Simulation summary

NiTa2Se4S2 (C2/m) by r2SCAN+rVV10 → N(EF) 0.16 per eV per atom
Sr2ScAu4Ga3 (P-4m2) by DFT-r2SCAN → N(EF) 0.45 per eV per atom
Ti3Cu4Si6 (I4/mmm) by DFT-r2SCAN → N(EF) 0.27 per eV per atom
VNiB (Cmcm) by DFT-r2SCAN → N(EF) 0.61 per eV per atom